Calculated properties

VCa<sub>2</sub>O<sub>4</sub> (Pbam, no. 55) was studied in r2SCAN+U, where its bulk modulus equals 144 GPa. Within DFT-r2SCAN, Ruddlesden–Popper V<sub>3</sub>Sr<sub>4</sub>O<sub>10</sub> is found to have a bulk modulus of 169 GPa.